Simulation summary

According to HSE06 with spin–orbit coupling, GaAs/Mg₀.₆₈₇₅Hg₀.₃₁₂₅S, pseudomorphic on GaAs(110) has a hole barrier from the first layer into the second of 1.595 eV, a calculated first layer's gap of 1.304 eV and a calculated second layer's gap of 2.590 eV.

At the r2SCAN level, Ti₈Pd₃Ag in No. 123 shows a nearest neighbours (Ti–Pd) of 2.73 Å, a nearest neighbours (Ti–Ti) of 2.78 Å and a nearest neighbours (Ti–Ag) of 2.88 Å.

According to r²SCAN+rVV10, Sr₃Bi₄ in No. 63 has a mean Bader charge (Sr) of 1.37 e and a mean Bader charge (Bi) of -1.03 e.

At the r2SCAN level, Ta₂Ir₂In in No. 127 shows an interband ε2 (0.5 eV) of 54, an interband ε2 (0.75 eV) of 34, an interband ε2 (1 eV) of 23, an interband ε2 (1.25 eV) of 30, an interband ε2 (1.5 eV) of 29 and an interband ε2 (2 eV) of 27.

According to r2SCAN, TaAlGe in No. 43 has a reflectance (450 nm) of 45 %, a reflectance (550 nm) of 47 %, a reflectance (633 nm) of 51 % and a reflectance (650 nm) of 51 %.

At the r²SCAN with HSE06 band edges level, a phosphorus-on-silicon antisite defect (PSi) in chalcopyrite zinc silicon phosphide in No. 122 shows a unpaired electrons (charge +1) of 0.00 and a unpaired electrons (charge 0) of 1.

According to r2SCAN, CsRb2AgF6 in P21/c has a quadrupole coupling size (Rb) of 11.0 MHz, a highest NQR line (Rb) of 6.09 MHz, a field gradient Vzz (Ag) of 0.80 ×10²¹ V/m² and a field gradient's asymmetry (Ag) of 0.21.

At the HSE06 level, FeS₂I in No. 12 shows a magnetic moment of 0.00 μB per atom.

According to r2SCAN, BaCaAg₄ in No. 191 has a superconducting temperature at other mu star (0.10) of 0.00 K and a superconducting temperature at other mu star (0.16) of 0.00 K.

At the HSE06 level, a substitutional chlorine impurity at the sulfur site (ClS) in hexagonal gallium(II) sulfide shows a transition level above valence band (+1/0) of 1.66 eV, a transition level below conduction band (+1/0) of 0.74 eV, a transition level above valence band (0/-1) of 1.81 eV and a transition level below conduction band (0/-1) of 0.59 eV.

At the r2SCAN level, Ti₂Pd₂In in No. 136 shows a resistivity times mean free path along worst axis of 30.2 ×10⁻¹⁶ Ω m².

At the r²SCAN with HSE06 band edges level, a substitutional oxygen impurity at the phosphorus site (OP) in InSiP₃ in No. 62 (multiplicity 4, Wyckoff letter c, fractional position 0.13, 0.25, 0.1) shows a transition level above valence band (+1/0) of 0.49 eV and a transition level below conduction band (+1/0) of 0.01 eV.

According to HSE12, CaZnGa₃ in No. 119 has a lowest optical phonon at the zone centre (negative if imaginary) of 70.14 cm⁻¹.

At the r²SCAN and HSE06 level, Eu2(C2O4)(HPO3)2·4H2O in P-1 shows an electronic permittivity of 2.55, an ionic permittivity of 3.95, a refractive index of 1.60, a birefringence of 0.088, a reflectance below the gap of 0.053 and an electronic polarisability of 26.4 Å³ per formula unit.

According to r2SCAN, La₃ScO₆ in No. 206 (non-spin-polarized) has a shear modulus of 46.3 GPa and a Young's modulus of 124 GPa.

According to rVV10, a sheet of In2Ga4Te3S3 in Cm (2 layers) has a cleavage energy of 0.40 J/m².